Simulation summary

At the DFT (r2SCAN) level, monoclinic Eu₂YbCoC₄ (C2/m) shows an Yb 4f orbital occupancy per atom of 13.6, an occupied Yb 4f band center relative to the Fermi level of -0.62 eV, a Co 3d orbital occupancy per atom of 7.8, an occupied Co 3d band center relative to the Fermi level of -1.98 eV, a C 2p orbital occupancy per atom of 3.1 and an occupied C 2p band center relative to the Fermi level of -4.78 eV.
At the r2SCAN + spin-orbit coupling level, electron carriers in rhombohedral CdInSbTe (R3m) (remark: The undoped crystal's own electrons and holes change the coefficient by 10 μV/K or more up to 10¹⁸ per cm³ at 900 K, and the second set's often at heavier doping and lower temperature too. Those values hang on the gap, and on giving electrons and holes the same relaxation time. r2SCAN usually makes a gap too narrow. HSE06 gives these bands a gap of 0.55 eV) shows a S at carrier concentration 1e+18 cm⁻³ and T = 300 K of -113 μV K⁻¹ and a S at carrier concentration 1e+19 cm⁻³ and T = 300 K of -39 μV K⁻¹.
According to MACE-MPA-0 (machine-learned potential), PbBi2HfO6 (R3) has a formation enthalpy of -1.98 eV atom⁻¹.
According to DFT (r2SCAN), orthorhombic Li₄Si₂H (Cmmm) has a reflectance at 450 nm of 33 %, a reflectance at 550 nm of 32 %, a reflectance at 633 nm of 28 % and a reflectance at 650 nm of 27 %.
At the r2SCAN+U level, monoclinic CsLiMoF₆ (C2) shows a magnetic moment on the molybdenum atom of 1.09 μ_B.
At the hybrid DFT (HSE06) level, O on N's site in Ga3AlN4 (Pm) (site 1b at 0.87 0.5 0.16) shows a donor level (+/0) below Ec of 0.04 eV.
At the DFT (r2SCAN) level, monoclinic Ca₂ReN₃ (C2/c) shows an average volume per atom of 14.0 Å³ per atom.
According to DFT (r2SCAN), the (001) surface of tetragonal CoBe₂Si₃ (I4cm) (non-spin-polarized) has a surface energy of 0.77 J/m².